{"formula": "FeAc2NaS6", "sg": "Fm-3m", "xc": "PBEsol", "remark": "another spin order may be lower", "net moment m per formula unit [Bohr magnetons]": 2.73}
{"formula": "Cu8Ge", "sg": "I4/mmm", "xc": "r²SCAN+rVV10", "magnetic moment [μB/formula unit]": 0.00}
{"formula": "CdAlSbTe", "sg": "R3m", "xc": "r²SCAN+rVV10", "total spin moment [μB per formula unit]": 0.00}
{"formula": "NiCuWTi", "sg": "F-43m", "xc": "PBEsol", "net moment [μB/formula unit]": 0.43}
{"formula": "AgNi3N", "sg": "Pm-3m", "xc": "r²SCAN", "net magnetic moment [μB/formula unit]": 1.24}
{"formula": "Ta8Ag7NaO24", "sg": "Pm", "xc": "r²SCAN", "net magnetic moment [μB/formula unit]": 0.00}
{"formula": "B2 FeCo", "xc": "LDA", "magnetic moment [μB/formula unit]": 4.34}
{"formula": "BeZnTe2", "sg": "R3m", "xc": "HSEsol", "net magnetic moment [μB/formula unit]": 0.00}
{"formula": "SnGaV2", "sg": "F-43m", "xc": "r²SCAN", "magnetic moment per formula unit [μB]": 1.02}
{"formula": "NbFeLiO4", "sg": "Imma", "xc": "PBE", "remark": "another spin order may be lower", "magnetic moment per formula unit [μB]": 4.01}
{"formula": "NaAl7Ge", "sg": "P4/nmm", "xc": "r²SCAN+rVV10", "net magnetic moment [μB/formula unit]": 0.00}
{"formula": "TiMgAc2O6", "sg": "R-3", "xc": "r²SCAN", "magnetic moment [μB per formula unit]": 0.00}